DFT results

When orthorhombic Si2Te (Cmcm, #63) is calculated with r2SCAN+rVV10, the real dielectric function ε_1(633 nm) is 13 and the imaginary relative permittivity (2nk) at 633 nm is 1.9.